Computed values

compound, symmetry, theory, remark, net moment [μB/formula unit]
MnCo3, Pm-3m, LDA, doubtful, 1.46
Ce2Cu2O2TeS, Imma, PBEsol, another spin order may be lower, 1.98